{"compound": "HfO2", "space_group": "P3221", "method": "GGA-PBEsol", "unit-cell volume (Z = 3) [Å³]": 218.4}
{"compound": "Cd2GeSiN4", "space_group": "I-4", "method": "PET-OMAD-S (machine-learned potential)", "volume of the unit cell [Å³]": 197.7, "number of atoms in the cell": 16}
{"compound": "hexagonal close-packed nickel", "method": "r²SCAN+rVV10", "volume of the conventional unit cell (2 atoms) [Å³]": 20.84}
{"compound": "potassium lanthanum tetrafluoride", "space_group": "P4/mmm", "method": "r²SCAN", "cell volume [Å³]": 102.7, "number of atoms in the cell": 6, "volume per atom [Å³]": 17.12}
{"compound": "M'-dysprosium orthotantalate", "method": "CHGNet 0.3.0 (machine-learned potential)", "unit cell volume (12 atoms) [Å³]": 151.2, "volume per atom [Å³]": 12.60}
{"compound": "Ti3Co2PdGe3", "space_group": "Amm2", "method": "GGA-PBEsol", "volume of the conventional unit cell [Å³]": 250.9, "number of formula units Z": 2, "volume per atom [Å³]": 13.94}
{"compound": "Zn2Ti3O", "space_group": "P4132", "method": "r²SCAN", "unit-cell volume [Å³]": 315.6, "number of formula units Z": 4}
{"compound": "AgLuFr2I2Br4", "space_group": "I4/mmm", "method": "PET-MAD-S 1.6 (machine-learned potential)", "unit-cell volume [Å³]": 763.1, "number of atoms in the cell": 20, "volume per atom [Å³]": 38.16}
{"compound": "AuAgF5", "space_group": "C2", "method": "r²SCAN+rVV10", "volume of the conventional unit cell (28 atoms) [Å³]": 395.9, "volume per atom [Å³]": 14.14}
{"compound": "Al3Ir2Mn", "space_group": "P4/mmm", "method": "AM05", "unit cell volume (6 atoms) [Å³]": 77.74, "volume per atom [Å³]": 12.96}
{"compound": "carbon dioxide-III", "method": "r²SCAN+D3(BJ)", "remark": "doubtful: two programs disagree under rVV10", "volume of the unit cell [Å³]": 167.2, "number of formula units Z": 4}
{"compound": "potassium trifluorochromate(II)", "space_group": "P4/mmm", "method": "r²SCAN+U", "unit cell volume [Å³]": 72.65, "number of formula units Z": 1}